Calculated properties

EAM (force field) predicts that orthorhombic Fe$_3$PtNi$_2$ (Cmmm, #65) has a unit cell volume of 138.5 Å³ and a number of atoms in the cell of 12.